Computed values

When LaPdSb3 in Pbcm is calculated with r2SCAN+rVV10, the distance to the convex hull is 0.0 meV atom⁻¹, the cohesive energy per atom is 4.24 eV per atom, the density of states at the Fermi level is 0.24 per eV per atom, the unrenormalized Sommerfeld coefficient γ0 is 2.80 mJ/(mol K²), the density ρ is 7.79 g cm⁻³ and the formation energy with SOC is -0.830 eV per atom.

We ran r²SCAN on CaMg15In4 in P4/mmm and found that its distance to the convex hull is 47 meV atom⁻¹, its cohesive energy per atom is 1.95 eV per atom, its density of states at the Fermi level is 0.45 per eV per atom, its unrenormalized Sommerfeld coefficient γ0 is 21.0 mJ/(mol K²) and its density ρ is 3.10 g cm⁻³.

When NbIrSi in Pnma is calculated with r²SCAN, the constant-volume heat capacity (Cv, 50 K) is 14.1 J/(mol K), the constant-volume heat capacity (Cv, 100 K) is 36.6 J/(mol K), the constant-volume heat capacity (Cv, 200 K) is 58.2 J/(mol K), the constant-volume heat capacity (Cv, 298 K) is 66.0 J/(mol K), the constant-volume heat capacity (Cv, 600 K) is 72.3 J/(mol K) and the constant-volume heat capacity (Cv, 1000 K) is 74.1 J/(mol K).

When Sc2Te3 in C2/m is calculated with r2SCAN+rVV10, the phonon entropy Sph(50 K) is 28.0 J/(mol K), the phonon entropy Sph(100 K) is 78.0 J/(mol K), the phonon entropy Sph(200 K) is 150.0 J/(mol K), the phonon entropy Sph(298 K) is 197.0 J/(mol K), the phonon entropy Sph(600 K) is 282.5 J/(mol K) and the phonon entropy Sph(1000 K) is 345.5 J/(mol K).

When SrAg3Zn2 in Cmcm is calculated with r²SCAN, the distance to the convex hull is 10 meV atom⁻¹, the cohesive energy per atom is 2.44 eV per atom, the density of states at the Fermi level is 0.38 per eV per atom, the unrenormalized Sommerfeld coefficient γ0 is 5.46 mJ/(mol K²) and the density ρ is 7.17 g cm⁻³.

We ran a learned potential, harmonic, at constant volume, on a structure that the potential relaxed and DFT didn't on LaGaN2 in Pna2_1 and found that its harmonic vibrational heat capacity at T = 298 K using a machine-learning force field (MLFF) is 79.2 J/(mol K).

We ran r²SCAN on MgZn2Ga2 in I4/mmm and found that its distance to the convex hull is 46 meV atom⁻¹, its cohesive energy per atom is 2.12 eV per atom, its density of states at the Fermi level is 0.23 per eV per atom, its unrenormalized Sommerfeld coefficient γ0 is 2.75 mJ/(mol K²) and its density ρ is 5.60 g cm⁻³.

We ran r²SCAN on FeCo3 in P4/mmm and found that its specific heat c at T = 300 K is 0.403 kJ/(kg K) and its Cel is 2.0 J/(mol K).

We ran r²SCAN on Ti4C2ON in P2/m and found that its distance to the convex hull is 9 meV atom⁻¹, its cohesive energy per atom is 6.93 eV per atom, its density of states at the Fermi level is 0.36 per eV per atom, its unrenormalized Sommerfeld coefficient γ0 is 6.80 mJ/(mol K²) and its density ρ is 5.16 g cm⁻³.

We ran r²SCAN on LaMn2As2 in I4/mmm and found that its distance to the convex hull is 52 meV atom⁻¹, its cohesive energy per atom is 4.17 eV per atom, its density of states at the Fermi level is 0.41 per eV per atom, its unrenormalized Sommerfeld coefficient γ0 is 4.80 mJ/(mol K²) and its density ρ is 6.46 g cm⁻³.

We ran PBEsol+DMFT on Co3Pt in I4/mmm and found that its electronic specific heat coefficient Cel/T is 58.16 mJ/(mol K²).

When the CoAu5In4 (010) surface in Cm (slab thickness = 4.4 Å) is calculated with PBEsol+DMFT, the electronic specific heat coefficient Cel/T is 16.68 mJ/(mol K²).

We ran PBEsol+DMFT on ScNi3B2 in P6/mmm and found that its electronic specific heat coefficient Cel/T is 11.784 mJ/(mol K²).

We ran r²SCAN on NiAl with 1 of 10 Al atoms replaced by Sb (remark: it fails the test of stability) and found that its volumetric change from elements to compound is -13.4 %, its heat of formation (ΔH_form) is -0.569 eV/atom and its ΔE vs. competing phases is 0.065 eV/atom.

When BaCuOsO5 in C2/c is calculated with r2SCAN+U, the distance to the convex hull is 51 meV atom⁻¹, the density of states at the Fermi level is 0.22 per eV per atom, the unrenormalized Sommerfeld coefficient γ0 is 4.08 mJ/(mol K²), the density ρ is 7.13 g cm⁻³ and the formation energy with SOC is -1.664 eV per atom.

We ran r²SCAN on HfCrSi in Pnma and found that its constant-volume heat capacity (Cv, 50 K) is 14.7 J/(mol K), its constant-volume heat capacity (Cv, 100 K) is 36.9 J/(mol K), its constant-volume heat capacity (Cv, 200 K) is 59.1 J/(mol K), its constant-volume heat capacity (Cv, 298 K) is 66.9 J/(mol K), its constant-volume heat capacity (Cv, 600 K) is 72.6 J/(mol K) and its constant-volume heat capacity (Cv, 1000 K) is 74.1 J/(mol K).

When Hf5CrRu4 in Pmma is calculated with r²SCAN, the distance to the convex hull is 28 meV atom⁻¹, the cohesive energy per atom is 6.71 eV per atom, the density of states at the Fermi level is 0.27 per eV per atom, the unrenormalized Sommerfeld coefficient γ0 is 6.4 mJ/(mol K²), the density ρ is 13.23 g cm⁻³ and the formation energy with SOC is -0.673 eV per atom.

We ran r²SCAN on HfTi2NbN4 in P2/m and found that its distance to the convex hull is 73 meV atom⁻¹, its cohesive energy per atom is 6.88 eV per atom, its density of states at the Fermi level is 0.41 per eV per atom, its unrenormalized Sommerfeld coefficient γ0 is 7.84 mJ/(mol K²), its density ρ is 8.49 g cm⁻³ and its formation energy with SOC is -1.712 eV per atom.

We ran r²SCAN on YNi3Zn9 in C2/m and found that its distance to the convex hull is 26 meV atom⁻¹, its cohesive energy per atom is 2.70 eV per atom, its density of states at the Fermi level is 0.43 per eV per atom, its unrenormalized Sommerfeld coefficient γ0 is 13.1 mJ/(mol K²) and its density ρ is 7.76 g cm⁻³.

We ran PBEsol+DMFT on TaIrCo4 in F-43m (biaxially strained by +1.5% in the (001) plane) and found that its electronic specific heat coefficient Cel/T is 76.86 mJ/(mol K²).

As measured, BiSb (R-3m) has a density of 8.392 g/cm³ (284.15 K, specific gravity of Bi-Sb alloy). We ran r2SCAN+rVV10 on BiSb in R-3m and found that its cohesive energy per atom is 2.67 eV per atom, its density of states at the Fermi level is 0.07 per eV per atom, its unrenormalized Sommerfeld coefficient γ0 is 0.34 mJ/(mol K²), its density ρ is 8.26 g cm⁻³ and its formation energy with SOC is 0.020 eV per atom.

We ran r²SCAN on Sc6PtGe2Se3 in C2/m and found that its distance to the convex hull is 88 meV atom⁻¹, its cohesive energy per atom is 5.18 eV per atom, its density of states at the Fermi level is 0.44 per eV per atom, its unrenormalized Sommerfeld coefficient γ0 is 12.5 mJ/(mol K²), its density ρ is 5.64 g cm⁻³ and its formation energy with SOC is -1.412 eV per atom.

When Y2Ti4Cu3N3 in C2/c is calculated with r²SCAN, the distance to the convex hull is 71 meV atom⁻¹, the cohesive energy per atom is 5.48 eV per atom, the density of states at the Fermi level is 0.65 per eV per atom, the unrenormalized Sommerfeld coefficient γ0 is 18.5 mJ/(mol K²) and the density ρ is 6.06 g cm⁻³.

We ran PET-MAD, harmonic, on a structure that the potential relaxed and DFT didn't on HfNiAs2 in Pbam and found that its edge ratio ν_high/ν_low of the lowest-lying vibrational band gap predicted by an ML potential (1 for a gapless spectrum) is 1, its zero-point energy from a machine-learned potential is 29.9 meV atom⁻¹ and its harmonic lattice entropy at 298 K from ML force field phonons is 134.8 J/(mol K).